Q: What does r2SCAN give for Tl in Ta at 750 K?
A: The free energy of segregation to grain boundaries is -0.481 eV, the segregation energy at the deepest site is -0.239 eV and the volume added per dissolved atom is 3.624 Å³.